Calculated properties

[DFT (LDA)] TaTiN2 in P4/mmm: cell volume V (Z = 1) = 38.86 Å³